DFT results

HSE06 gives Sr4Ca4Sn3Ge in Pm (remark: doubtful: it includes the strain energy of another functional's geometry) an energy of mixing from SrCaSn and SrCaGe in the Pnma structure of 5.804 meV/atom.